Simulation summary

Q: What does an optimally tuned hybrid (PBE-based, with a spin-orbit correction) give for ScH2I (Pcca)?
A: The theoretical direct–fundamental bandgap difference (optimally tuned hybrid functional) is 0.04 eV.

Task: estimate the an optimally tuned hybrid (PBE-based, with a spin-orbit correction) result for sulvanite-type Cu3VTe4.
Answer: theoretical direct–fundamental bandgap difference (optimally tuned hybrid functional) 0.35 eV